Computed values

L12 Ag₃In, uniaxial strain ∥ [111]: -1% by DFT (r2SCAN) (remark: doubtful: the k-mesh, or the interpolation on it, may be too coarse) -> lowest optical phonon at the zone centre (negative if imaginary) 88.96 cm⁻¹
Li₂BiSbSe₄ (No. 10) by hybrid DFT (HSE06) -> lowest optical phonon at the zone centre (negative if imaginary) -64.93 cm⁻¹
TlBiS₂ (No. 160), with the lattice vectors of TlBiSe₂ by BEEF-vdW -> lowest optical phonon at the zone centre (negative if imaginary) 20.26 cm⁻¹
AlInSe2 (Cm) by PET-OMAD-S (machine-learned potential) -> lowest optical phonon at the zone centre (negative if imaginary) 40.72 cm⁻¹
YNi₂Al (No. 194) by MACE-MPA-0 (machine-learned potential) -> lowest optical phonon at the zone centre (negative if imaginary) 83.40 cm⁻¹
B3As2Sb (P-4m2), on the lattice of B3P2Sb by PET-MAD-S 1.6 (machine-learned potential) -> lowest optical phonon at the zone centre (negative if imaginary) 97.12 cm⁻¹
L12 PtNi₃, +1.5% equibiaxial strain in (001), other strain components zero by DFT (PBEsol) -> lowest optical phonon at the zone centre (negative if imaginary) 148.2 cm⁻¹
HfIr₃ (No. 221) by PET-OMat-S (machine-learned potential) -> lowest optical phonon at the zone centre (negative if imaginary) 123.5 cm⁻¹
wurtzite CdS, ε = +2% along [0001], all other strain components zero by DFT (PBEsol) -> lowest optical phonon at the zone centre (negative if imaginary) 44.23 cm⁻¹
Li₅AsO₅ (No. 12) by MACE-MPA-0 (machine-learned potential) -> lowest optical phonon at the zone centre (negative if imaginary) -98.63 cm⁻¹
Li₂HfCl₆ (No. 148), uniaxial strain ∥ [11-20]: -3% by r2SCAN+D3(BJ) -> lowest optical phonon at the zone centre (negative if imaginary) 91.54 cm⁻¹
W₂RuNi (No. 123) by BEEF-vdW -> lowest optical phonon at the zone centre (negative if imaginary) 108.3 cm⁻¹
calcium titanate-type MgAl₂O₄, uniaxial strain ∥ [100]: +1.5% by DFT (r2SCAN) -> lowest optical phonon at the zone centre (negative if imaginary) 111.1 cm⁻¹, mean electronic relative permittivity 3.101, long-wavelength refractive index (mean over directions) 1.761; vs expt.: unstrained MgAl2O4 (Fd-3m): electronic permittivity 3 (from n squared); unstrained MgAl2O4 (spinel, Fd-3m): refractive index 1.719 (ceramic, at 546 nm)
TiFeIrZn (No. 216) by DFT-LDA -> lowest optical phonon at the zone centre (negative if imaginary) 181.3 cm⁻¹
Y₂AuPd (No. 225) by PET-MAD-S 1.6 (machine-learned potential) -> lowest optical phonon at the zone centre (negative if imaginary) 55.32 cm⁻¹
SrZnO2 (P3121) by r2SCAN+D4 -> lowest optical phonon at the zone centre (negative if imaginary) 46.07 cm⁻¹, mean electronic relative permittivity 3.636, long-wavelength refractive index (mean over directions) 1.907, birefringence (extraordinary less ordinary index) 0.005